r2SCAN + spin-orbit coupling run on LaNb3O9 (P21/m), electron carriers finished: highest power factor over relaxation time (300 K) = 14 ×10¹⁰ W/(m K² s), highest power factor over relaxation time (600 K) = 33 ×10¹⁰ W/(m K² s), highest power factor over relaxation time (900 K) = 47 ×10¹⁰ W/(m K² s)
r2SCAN + spin-orbit coupling run on Ca4P6N12S (I-43m), electrons finished: highest power factor over relaxation time (300 K) = 4.7 ×10¹⁰ W/(m K² s), highest power factor over relaxation time (600 K) = 13 ×10¹⁰ W/(m K² s), highest power factor over relaxation time (900 K) = 22 ×10¹⁰ W/(m K² s)
r2SCAN + spin-orbit coupling run on K2S3 (Cmc21), holes finished: highest power factor over relaxation time (300 K) = 9.5 ×10¹⁰ W/(m K² s), highest power factor over relaxation time (600 K) = 12 ×10¹⁰ W/(m K² s), highest power factor over relaxation time (900 K) = 12 ×10¹⁰ W/(m K² s)
r2SCAN + spin-orbit coupling run on ordered Sr0.75Ca0.25Te (Cmmm), electron carriers finished: highest power factor over relaxation time (300 K) = 10 ×10¹⁰ W/(m K² s), highest power factor over relaxation time (600 K) = 28 ×10¹⁰ W/(m K² s), highest power factor over relaxation time (900 K) = 51 ×10¹⁰ W/(m K² s)
HSE06 + spin-orbit coupling run on O3-NaScO2 (R-3m), holes finished: highest power factor over relaxation time (300 K) = 30 ×10¹⁰ W/(m K² s), highest power factor over relaxation time (600 K) = 57 ×10¹⁰ W/(m K² s), highest power factor over relaxation time (900 K) = 73 ×10¹⁰ W/(m K² s)
HSE06 + spin-orbit coupling run on NaCuTe (P4/nmm), holes finished: highest power factor over relaxation time (with a coefficient of at least 100 microvolt per K, 300 K) = 4.6 ×10¹⁰ W/(m K² s), highest power factor over relaxation time (with a coefficient of at least 100 microvolt per K, 600 K) = 23 ×10¹⁰ W/(m K² s)
r2SCAN + spin-orbit coupling run on spinel MgRh2O4 (Fd-3m), holes (remark: The undoped crystal's own electrons and holes change the coefficient by 10 μV/K or more up to 10¹⁸ per cm³ at 900 K, and the second set's often at heavier doping and lower temperature too. Those values hang on the gap, and on giving electrons and holes the same relaxation time. r2SCAN usually makes a gap too narrow. HSE06 gives these bands a gap of 3.12 eV; The holes are so heavy that they may hop rather than move in bands, which the calculation assumes) finished: highest power factor over relaxation time (300 K) = 17 ×10¹⁰ W/(m K² s), highest power factor over relaxation time (600 K) = 18 ×10¹⁰ W/(m K² s), highest power factor over relaxation time (900 K) = 16 ×10¹⁰ W/(m K² s)
r2SCAN + spin-orbit coupling run on Lu2O3 (Ia-3), electron carriers finished: highest power factor over relaxation time (300 K) = 2.7 ×10¹⁰ W/(m K² s), highest power factor over relaxation time (600 K) = 7.4 ×10¹⁰ W/(m K² s), highest power factor over relaxation time (900 K) = 13 ×10¹⁰ W/(m K² s)